{"compound": "Au3Sc2Zr", "space_group": "P2/m, monoclinic", "method": "r2SCAN", "density [g/cm³]": 11}
{"compound": "AgLaSi2", "space_group": "Cmcm, orthorhombic", "method": "r2SCAN", "density [g/cm³]": 6.13, "energy above competing phases [meV/atom]": -4, "states at Fermi level [per eV per atom]": 0.26}
{"compound": "BLiS2", "space_group": "I-42d, tetragonal", "method": "r2SCAN", "density [g/cm³]": 2.30, "energy above competing phases [meV/atom]": 3, "cohesive energy [eV/atom]": 4.34}
{"compound": "GdCrTeO6", "space_group": "P-31c", "method": "r2SCAN", "density [g/cm³]": 6.36, "energy above competing phases [meV/atom]": -16, "cohesive energy [eV/atom]": 5.30}
{"compound": "scheelite-type GeO4Zr", "method": "r2SCAN", "density [g/cm³]": 6.02, "energy above competing phases [meV/atom]": -15, "cohesive energy [eV/atom]": 6.29}
{"compound": "FeLiP", "space_group": "P4/nmm, tetragonal", "method": "r2SCAN", "density [g/cm³]": 3.96, "energy above competing phases [meV/atom]": 20, "states at Fermi level [per eV per atom]": 0.41}
{"compound": "Na2O4RbV", "space_group": "I-42m, tetragonal", "method": "HSE06", "density [g/cm³]": 3.205, "mean distance to the nearest neighbour [Å]": 2.012, "lattice constant a [Å]": 5.797, "lattice constant c [Å]": 7.598, "mean distance from the Rb site to its 8 nearest neighbours [Å]": 3.009}
{"compound": "As2CdGe", "space_group": "Amm2, orthorhombic", "method": "r2SCAN", "density [g/cm³]": 5.361, "mean distance to the nearest neighbour [Å]": 2.484, "lattice constant a [Å]": 8.389, "lattice constant b [Å]": 8.294, "lattice constant c [Å]": 11.93, "mean distance from the Ge site to its 4 nearest neighbours [Å]": 2.513, "measured": "As2CdGe (I-42d): density = 5.6 g/cm³ (crystalline state)"}
{"compound": "stillwellite-type BGeO5Pr", "space_group": "P3_1, trigonal", "method": "r²SCAN+rVV10", "density [g/cm³]": 5.32, "energy above competing phases [meV/atom]": 7}
{"compound": "Fe2InIrO6", "space_group": "P-3m1, trigonal", "method": "r2SCAN", "density [g/cm³]": 7.56, "energy above competing phases [meV/atom]": 99, "cohesive energy [eV/atom]": 5.01}
{"compound": "amorphous Mo54B30Ti10W6", "method": "r2SCAN", "remark": "a learned potential made the glass", "density [g/cm³]": 8.98}
{"compound": "NdO6RbTa2", "space_group": "P-1, triclinic", "method": "r2SCAN", "density [g/cm³]": 6.95, "energy above competing phases [meV/atom]": 104, "states at Fermi level [per eV per atom]": 0.10}
{"compound": "N4SnY2Zn", "space_group": "I-42m, tetragonal", "method": "PBEsol", "density [g/cm³]": 5.580, "mean distance to the nearest neighbour [Å]": 2.128, "lattice constant a [Å]": 5.052, "lattice constant c [Å]": 9.745, "mean distance from the Sn site to its 4 nearest neighbours [Å]": 2.092}
{"compound": "Ag2CdSiTe4", "space_group": "Pmn21", "method": "r2SCAN", "density [g/cm³]": 5.70, "energy above competing phases [meV/atom]": -4, "cohesive energy [eV/atom]": 2.80}
{"compound": "a-Fe64Sc7B29 (at.%)", "method": "r2SCAN", "remark": "a learned potential made the glass", "density [g/cm³]": 6.58}
{"compound": "ScTa3Fe7Ni", "space_group": "P3m1", "method": "r2SCAN", "density [g/cm³]": 10.52, "energy above competing phases [meV/atom]": 49, "cohesive energy [eV/atom]": 5.53, "states at Fermi level [per eV per atom]": 0.94}
{"compound": "AsC4Cr6P3Ti2", "space_group": "Cm, monoclinic", "method": "r2SCAN", "remark": "doubtful", "density [g/cm³]": 5.557, "mean distance to the nearest neighbour [Å]": 2.157, "lattice constant a [Å]": 22.62, "lattice constant b [Å]": 3.146, "lattice constant c [Å]": 5.391, "β of the conventional cell [°]": 103.7}
{"compound": "yavapaiite-type BaGeO8P2", "space_group": "C2/m, monoclinic", "method": "r2SCAN", "density [g/cm³]": 4.24, "energy above competing phases [meV/atom]": -39, "cohesive energy [eV/atom]": 5.51}
{"compound": "Nb4B", "space_group": "Cmcm", "method": "r2SCAN", "density [g/cm³]": 8.25, "energy above competing phases [meV/atom]": 32, "cohesive energy [eV/atom]": 6.71, "states at Fermi level [per eV per atom]": 0.88}
{"compound": "I2NbS", "space_group": "P1, triclinic", "method": "r²SCAN+D4", "density [g/cm³]": 4.96, "energy above competing phases [meV/atom]": 129}
{"compound": "Nb2Ta5Te", "space_group": "P2_1/c, monoclinic", "method": "r2SCAN", "density [g/cm³]": 12.09, "energy above competing phases [meV/atom]": 66, "cohesive energy [eV/atom]": 6.93, "states at Fermi level [per eV per atom]": 0.99}
{"compound": "CuPtF6", "space_group": "P-1", "method": "r2SCAN", "density [g/cm³]": 6.38, "energy above competing phases [meV/atom]": -69, "cohesive energy [eV/atom]": 3.51}
{"compound": "Ni3O6Te", "space_group": "Ia-3, cubic", "method": "r2SCAN", "density [g/cm³]": 6.22, "energy above competing phases [meV/atom]": 37, "cohesive energy [eV/atom]": 4.47}
{"compound": "YbPo", "space_group": "Fm-3m", "method": "r2SCAN", "density [g/cm³]": 9.40, "cohesive energy [eV/atom]": 3.60, "states at Fermi level [per eV per atom]": 0.21}
{"compound": "Ge2Hf3N4Nb2", "space_group": "P-6m2, hexagonal", "method": "r2SCAN", "density [g/cm³]": 10.51, "energy above competing phases [meV/atom]": 110, "cohesive energy [eV/atom]": 6.62, "states at Fermi level [per eV per atom]": 0.44}
{"compound": "B2O3", "space_group": "Pbcn, orthorhombic", "method": "r2SCAN", "density [g/cm³]": 3.09, "energy above competing phases [meV/atom]": 23, "cohesive energy [eV/atom]": 6.70, "measured": "B2O3 (amorphous, vitreous): density = 1.844 g/cm³ (298 K); B2O3 (phase not stated): cohesive energy = 3145.7 kJ/mol (298 K, standard enthalpy of atomisation)"}
{"compound": "Li3Cu(SO4)2·2H2O", "space_group": "P1, triclinic", "method": "r2SCAN", "density [g/cm³]": 2.51, "energy above competing phases [meV/atom]": 35, "cohesive energy [eV/atom]": 4.16}
{"compound": "melt-quenched amorphous Ge42Se25S33 (at.%)", "method": "r²SCAN+rVV10", "remark": "a learned potential made the glass", "density [g/cm³]": 3.895, "Young's modulus [GPa]": 26.445, "mean coordination": 2.787, "mean bond length [Å]": 2.347, "formation energy [eV/atom]": -0.205}
{"compound": "melt-quenched amorphous (Nb2O5)0.333(ZrO2)0.667", "method": "r²SCAN+rVV10", "remark": "a learned potential made the glass", "density [g/cm³]": 4.972, "Young's modulus [GPa]": 102.306, "mean coordination of the cations": 6.203, "mean bond length [Å]": 2.066, "formation energy [eV/atom]": -3.224}
{"compound": "Ga3LaRu2", "space_group": "Cmcm, orthorhombic", "method": "r2SCAN", "density [g/cm³]": 8.32}
{"compound": "mu-Co7Mo6", "method": "r2SCAN", "density [g/cm³]": 9.84, "energy above competing phases [meV/atom]": 82, "cohesive energy [eV/atom]": 5.04, "states at Fermi level [per eV per atom]": 0.86}
{"compound": "S9V5", "space_group": "P-1, triclinic", "method": "r2SCAN", "density [g/cm³]": 3.60, "energy above competing phases [meV/atom]": 17, "cohesive energy [eV/atom]": 4.67, "states at Fermi level [per eV per atom]": 0.23}